First-principles data

r2SCAN meta-GGA predicts that Fe14GaSi (space group P4/mmm) has a net moment of 2.31 μB/atom. r2SCAN+U gives Ni19FeO20 (space group C2/m) an energy above competing phases of 9 meV/atom.